Simulation summary

## LiAg6Cd in P4/mmm
PBEsol results
remark: doubtful
volume of the unit cell: 133.2 Å³
number of atoms in the cell: 8

## monoclinic silver carbonate
r²SCAN results
cell volume: 150.1 Å³
number of formula units Z: 2

## HfCuGa in P-6m2
optB88-vdW results
volume of the conventional unit cell: 97.81 Å³
number of atoms in the cell: 6

## CoCu in R-3m
PET-OMat-S (machine-learned potential) results
volume of the unit cell (hexagonal axes): 67.86 Å³
number of formula units Z: 3
volume per atom: 11.31 Å³

## Pd3Al2GaO6 in C2/m
PBEsol results
volume of the conventional unit cell (24 atoms): 254.5 Å³

## ZrTi3O8 in P-4m2
rigid-ion Morse (force field) results
unit cell volume: 146.6 Å³
number of formula units Z: 1
volume per atom: 12.22 Å³

## IrCoSi2 in P21
PBE results
volume of the unit cell: 98.55 Å³
number of atoms in the cell: 8
volume per atom: 12.32 Å³

## PbF2 in Fm-3m
r²SCAN+rVV10 results
volume of the unit cell: 204.6 Å³
number of formula units Z: 4
volume per atom: 17.05 Å³

## Pb2NBr in R-3m
r²SCAN results
volume of the conventional unit cell (hexagonal axes, Z = 3): 286.3 Å³

## rock-salt potassium fluoride
PW91 results
volume of the unit cell: 157.8 Å³
number of formula units Z: 4
volume per atom: 19.72 Å³

## double perovskite Ba2DySbO6
MACE-MPA-0 (machine-learned potential) results
volume of the unit cell: 618.0 Å³
number of formula units Z: 4

## CdIrNiPb in F-43m
SevenNet-0 (machine-learned potential) results
unit-cell volume: 279.1 Å³
number of formula units Z: 4

## InGa3AsSb3 in R3m
r²SCAN+SOC results
unit cell volume (hexagonal axes): 692.8 Å³
number of formula units Z: 3

## CaCo2Mn2O8 in Imm2
r²SCAN+U results
unit-cell volume (Z = 2): 287.6 Å³

## VZrPtS6 in P3m1
rVV10 results
unit cell volume (9 atoms): 181.5 Å³

## HfScSi in Ima2
PET-OMat-S (machine-learned potential) results
unit cell volume: 231.2 Å³
number of atoms in the cell: 12

## Ca4Cu3NiSi8 in C2/m
r²SCAN results
volume of the unit cell (Z = 2): 576.7 Å³
volume per atom: 18.02 Å³

## KO3Cl in Pnma
MACE-MPA-0 (machine-learned potential) results
unit cell volume (20 atoms): 383.5 Å³

## Cu2MgIn2S5 in C2221
r²SCAN+rVV10 results
volume of the conventional unit cell: 849.6 Å³
number of formula units Z: 4

## nickel oxide in R-3m
LDA+U results
volume of the unit cell (hexagonal axes): 49.81 Å³
number of formula units Z: 3

## rutile vanadium dioxide
SevenNet-0 (machine-learned potential) results
remark: doubtful: it relaxed to a cell whose proportions differ from the given one's by over 8%
cell volume V: 61.88 Å³
number of formula units Z: 2

## SiGe in I-4m2
LDA results
cell volume V: 65.37 Å³
number of atoms in the cell: 4

## Be in P63/mmc
PBEsol results
unit-cell volume: 15.66 Å³
number of atoms in the cell: 2

## BaRh2AsP in I4mm
r²SCAN results
unit-cell volume: 206.2 Å³
number of formula units Z: 2

## MgScZnGa in Pmmm
PBEsol results
volume of the conventional unit cell: 70.72 Å³
number of atoms in the cell: 4
volume per atom: 17.68 Å³

## antifluorite Na2Se in Fm-3m
MACE-MPA-0 (machine-learned potential) results
cell volume V: 320.5 Å³
number of atoms in the cell: 12
volume per atom: 26.71 Å³

## Zr in Fm-3m
r²SCAN results
volume of the unit cell (4 atoms): 93.08 Å³

## SD-Li2PO2N
HSE06 results
unit cell volume: 228.5 Å³
number of formula units Z: 4

## BiCrIrO6 in P312
r²SCAN+U results
volume of the unit cell: 111.6 Å³
number of formula units Z: 1

## Au9CdIn2 in P-3m1
HSE06 results
unit cell volume (12 atoms): 219.9 Å³

## LiAl3B2O8 in Pmc21
r²SCAN results
cell volume V (Z = 2): 226.5 Å³

## Au4Hg3 in Immm
HSE06 results
remark: doubtful: it relaxed to a cell whose proportions differ from the given one's by over 8%
unit cell volume (14 atoms): 268.3 Å³